formula & symmetry & theory & remark & total magnetic moment per formula unit [μB] \\
\hline
Ni5InSe & P4/mmm & r2SCAN & - & 0.00 \\
Y$_{2}$CuGe$_{4}$O$_{12}$ & P$\bar{1}$, No. 2 & HSE06 & the magnetic order is undecided & 1.00 \\
RbPuTiBr$_{6}$ & C2/c, No. 15 & r²SCAN+U & - & 7.00 \\
MnReF$_{6}$ & R$\bar{3}$, No. 148 & r²SCAN+rVV10 & - & 2.0 \\
Y$_{2}$RuH$_{2}$ & I4/mmm, No. 139 & PBE & - & 0.00 \\
Sr$_{3}$RuO$_{5}$ & Pnma, No. 62 & r2SCAN & - & 0.00 \\
CaGaP & P4/nmm, No. 129 & r2SCAN & - & 0.00 \\
CaTi16C8As7 & P-6m2 & r2SCAN & - & 0.00 \\
MgCoNi$_{2}$C & P4/mmm, No. 123 & r2SCAN & - & 1.13 \\
Cu$_{2}$GaAlSe$_{4}$ & Pc, No. 7 & r2SCAN & - & 0.00 \\
Ba$_{2}$Ag$_{2}$HfSe$_{5}$ & C2/m, No. 12 & r²SCAN+rVV10 & - & 0.00 \\
AuCu3-type YPd$_{3}$ & - & PBE & - & 0.00 \\